{"compound": "RbTl2LaS3", "space_group": "P21/m", "method": "r²SCAN+rVV10", "total magnetic moment [μB/formula unit]": 0.00}
{"compound": "LiFe2SbO6", "space_group": "Pmn21", "method": "r²SCAN+U", "magnetic moment [μB per formula unit]": 0.00}
{"compound": "Fe2CoPt", "space_group": "Pmmm", "method": "GGA-PBEsol", "remark": "another spin order may be lower", "total magnetic moment [μB per formula unit]": 7.26}
{"compound": "VRh2Pt", "space_group": "P4/mmm", "method": "r2SCAN meta-GGA", "total spin moment [μB per formula unit]": 0.00}